DFT (r2SCAN) run on Zr3SiC (Cmcm, orthorhombic) finished: superconducting energy gap = 0.055 meV, London penetration length = 61 nm, SC coherence length (ξ) = 1200 nm, γ (with electron-phonon mass enhancement) = 8.3 mJ/(K² mol of formula units), spin-summed density of states at the Fermi energy = 0.51 per eV per atom, plasma frequency = 3.8 eV
DFT (r2SCAN) run on Ga3NiLa (I4mm, tetragonal) finished: superconducting energy gap = 0.11 meV, London penetration length = 50 nm, SC coherence length (ξ) = 780 nm, γ (with electron-phonon mass enhancement) = 8.1 mJ/(K² mol of formula units), spin-summed density of states at the Fermi energy = 0.47 per eV per atom, plasma frequency = 4.8 eV
PBEsol+SOC run on Au4ZrMg2Y (P4/mmm, tetragonal) finished: superconducting energy gap = 0.33 meV, superconducting gap spread = 50 %, London penetration length = 54 nm, SC coherence length (ξ) = 200 nm, γ (with electron-phonon mass enhancement) = 19 mJ/(K² mol of formula units), spin-summed density of states at the Fermi energy = 0.57 per eV per atom
DFT (PBEsol) run on Ti4ZrN6 (Cmcm, orthorhombic) finished: superconducting energy gap = 2.0 meV, superconducting gap spread = 51 %, London penetration length = 81 nm, SC coherence length (ξ) = 19 nm, γ (with electron-phonon mass enhancement) = 17 mJ/(K² mol of formula units), spin-summed density of states at the Fermi energy = 0.36 per eV per atom